Simulation summary

Compound  Space group  System  Theory  Remark  Result
GeAs₂Te₄  R3̄m  +1.2% biaxial strain parallel to (0001)  r2SCAN+rVV10  -  energy relative to the unstrained cell 2.377 meV/atom; mean in-plane stress, positive in tension 1.122 GPa
Sc₅CO₅  C2/m  neutral oxygen vacancy (VO) (site 3 of 3), 33-atom supercell, referenced to the pure elements  LDA  doubtful: it includes the strain energy of another functional's geometry  formation energy 7.19 eV